Compound	Space group	Case	Theory	Mean isomer shift against α-iron [mm/s]
ordered Hf$_{0.5}$Ti$_{2.5}$Fe$_{2}$	P4/mmm	iron-57 Mössbauer spectra	r²SCAN	-0.27